Calculations on ordered Al0.75In0.25Se [Pm-3m, No. 221] with DFT (PBEsol) yield a lowest ω_opt(Γ) (< 0 if imaginary) of 57.16 cm-1. With r2SCAN meta-GGA, we obtain for NaLa(SO4)2·H2O [P3_121, No. 152] a dE_g/dP of 107 meV/GPa, a computed change in band gap per unit volumetric strain of -5.72 eV, a computed dE_g^dir/d ln V of -5.84 eV and a bulk modulus of elasticity of 53.6 GPa. Calculations on Fm-3m HoS (100)/P-4m2 InGaP2 (112) [zincblende (110)], coincidence cell 3 with r2SCAN+rVV10 (remark: this method failed a lab check: work of separation) yield a work of separation of 1.28 J/m2. With r2SCAN+rVV10, we obtain for Zr6Al6Sn2C9 [P-3m1, No. 164] an atomic volume of 14 Å³ per atom. With r2SCAN meta-GGA, we obtain for Y3O [P6_322, No. 182] an atomic volume of 23 Å³ per atom. With DFT (PBEsol), we obtain for Ag6AsPO8 [R3, No. 146] ((10-10) in-plane biaxial strain of -4.5%) an elastic strain energy of 6.655 meV atom⁻¹ and a mean in-plane normal stress in the tension-positive convention of -1.129 GPa. With r2SCAN+U, we obtain for PdCrO2 [R-3m] an rms vibrational amplitude of palladium along a single axis at T = 0 K of 0.035 Å, an rms vibrational amplitude of chromium along a single axis at T = 0 K of 0.035 Å and an rms vibrational amplitude of oxygen along a single axis at T = 0 K of 0.048 Å. With r2SCAN meta-GGA, we obtain for Zr3Rh3Zn2 [P6_3/mcm, No. 193] a Zr 4d PDOS per atom integrated over occupied states of 3.0, a DOS-weighted average of E − E_F over occupied Zr 4d states of -2.37 eV, a Rh 4d PDOS per atom integrated over occupied states of 8.5, a DOS-weighted average of E − E_F over occupied Rh 4d states of -2.88 eV, a Zn 3d PDOS per atom integrated over occupied states of 10 and a DOS-weighted average of E − E_F over occupied Zn 3d states of -7.24 eV. Calculations on Mn substituting for Ta in TiTaRuCo [Pmmm] (1 in 8) with HSE06 hybrid DFT (remark: doubtful: it includes the strain energy of another functional's geometry) yield a substitution energy of 0.2 eV. Calculations on SrSnTeO6 [P312, No. 149] with r2SCAN meta-GGA yield an E_hull of 0.0 meV atom⁻¹, an atomization energy per atom of 4.67 eV/atom, a crystal density of 5.43 g/cc and an E_form (SOC) of -1.949 eV/atom. Calculations on MgMo2O2(PO4)2 [P1, No. 1] with r2SCAN+U shifted to the HSE06 gap yield a n(0) of 2.11, a high-frequency dielectric constant of 4.44, a refractive index at 589 nm of 2.08, a long-wavelength birefringence of 0.760, a Δn at 589 nm of 0.359 and a lowest photon energy with direct absorption coefficient α_dir ≥ 1 μm⁻¹ of 1.97 eV. Calculations on Gd3NbO7 [Pnma] with r2SCAN meta-GGA yield a vibrational contribution to the free energy at 50 K of 58 meV atom⁻¹, a vibrational contribution to the free energy at 100 K of 56 meV atom⁻¹, a vibrational contribution to the free energy at 200 K of 45 meV atom⁻¹, a vibrational contribution to the free energy at 298 K of 25 meV atom⁻¹, a vibrational contribution to the free energy at 600 K of -73 meV atom⁻¹ and a vibrational contribution to the free energy at 1000 K of -258 meV atom⁻¹. With r2SCAN meta-GGA, we obtain for YZr2N3 [P-3m1] a K_0 of 231 GPa. Calculations on HfZrRh [I4mm, No. 107] with r2SCAN meta-GGA yield a reflectivity (450 nm) of 53 %, a reflectivity (550 nm) of 59 %, a reflectivity (633 nm) of 57 % and a reflectivity (650 nm) of 56 %. Calculations on β-SeO2 with HSE06 hybrid DFT yield a computed direct gap E_g^dir of 5.45 eV and a computed band gap with SOC of 5.17 eV. Calculations on SrAgBiCl6 [P-31c] with r2SCAN+rVV10 yield an E_hull of 52 meV atom⁻¹, an atomization energy per atom of 3.35 eV/atom, a crystal density of 4.03 g/cc and an E_form (SOC) of -1.573 eV/atom. With rVV10, we obtain for AlGa3S4I4 [Cm] a hole effective mass (harmonic mean over directions) of 0.784 m₀. With r2SCAN meta-GGA, we obtain for Mg2Au [Pnma, No. 62] a C_abs/V of a small sphere in water (400–700 nm) of 16 μm²/μm³ and a C_abs/V of a small sphere in water (700–1350 nm) of 2.2 μm²/μm³. Calculations on ScAgSe2 [R3m, No. 160] with HSE06 hybrid DFT yield a computed band gap of 1.7 eV. With HSE06 hybrid DFT, we obtain for Fe2Co3Pd [P4mm] (remark: doubtful: the cell isn't fully relaxed) an atomic volume of 13 Å³ per atom. Calculations on TlPb2Cl5 [P2_1/c, No. 14] with r2SCAN+rVV10 yield an rms vibrational amplitude of Cl in the a direction at 298 K of 0.143 Å, a square root of the b-axis mean-square displacement of Cl at 298 K of 0.143 Å and a u_rms,∥c(Cl, 298 K) of 0.152 Å. Calculations on Fm-3m Al (111)/Fm-3m K2S (111) with r2SCAN+rVV10 (remark: this method failed a lab check: work of separation) yield a work of separation of 0.261 J/m2. Calculations on SrAuAg [C2/m, No. 12] with SevenNet-l3i5 (machine-learned potential) yield a formation enthalpy of -0.5 eV/atom. Calculations on the point defect H_i in non-crystalline SrTiO3 with HSE06 hybrid DFT (remark: this method missed its lab check; a learned potential made the glass; only 3 of 6 sites gave a value) yield a standard deviation of the vertical 0 → +1 trap level above the valence band edge, taken over sites of 0.25 eV. Calculations on Mg4Cu2Zn3 [C2/m, No. 12] with r2SCAN meta-GGA yield a partial DOS of Cu 3d states at E_F per eV and Cu atom of 0.044 and a partial DOS of Zn 3d states at E_F per eV and Zn atom of 0.004. Calculations on Sn3NbGa2N2 [P3m1, No. 156] with r2SCAN meta-GGA yield a density of states N(E) averaged over approximately E_F ± 0.2 eV of 0.411 states/eV per atom. With r2SCAN meta-GGA, we obtain for ZnMn10N8 [C2/m] a magnetic moment per atom of 0.0 μ_B/atom. With r2SCAN+rVV10 with HSE06 band edges, we obtain for P on Si's site in Cu2BeSiTe4 [I-42m] (in the growth that favours it most) a defect formation enthalpy with the Fermi energy at midgap of 1.73 eV. Calculations on La2MnRhO6 [C2/m, No. 12] with r2SCAN+U yield a mean Mn spin magnetic moment including the spin polarization it induces of 4 Bohr magnetons. With r2SCAN + SOC, we obtain for GaSeBr7 [Pc, No. 7] a valence-band spin splitting of 40 meV, a valence-band linear Rashba/Dresselhaus spin-splitting coefficient of 0.24 eV Å and a CB spin splitting of 23 meV. With r2SCAN meta-GGA, we obtain for La2Ru5Ga9 [I4/mmm, No. 139] a K_0 of 140 GPa. With r2SCAN+rVV10, we obtain for R-3m KNdS2 (0001)/I4/mmm Ca2ZnN2 (001) a work of separation of 0.29 J/m2, a shortest interatomic distance across the interface of 2.74 Å and an interface dipole potential of -0.74 eV.